Calculated properties

| compound | symmetry | case | functional | result |
|---|---|---|---|---|
| orthorhombic GaScSr₂S₅ | Cmc2₁ | Ga-on-Sc antisite (Ga_Sc) | DD-RSH-CAM | (2+/0) transition level above the valence band 0.76 eV; (2+/0) transition level below the conduction band 2.80 eV; (0/-) acceptor level above the valence band 3.06 eV; (0/-) acceptor level below the conduction band 0.50 eV; (-/2-) double acceptor level above the valence band 3.24 eV; (-/2-) double acceptor level below the conduction band 0.32 eV |
| monoclinic TiHfS₄ | P2/m | - | r²SCAN+rVV10 | frequency of the highest phonon mode 371 cm⁻¹; zone-center wavenumber νLO of the highest longitudinal mode 364 cm⁻¹; centroid of the phonon DOS 222 cm⁻¹; first-moment Debye temperature 426 K; largest phonon band gap 0 cm⁻¹; zero-point energy 41.3 meV/atom |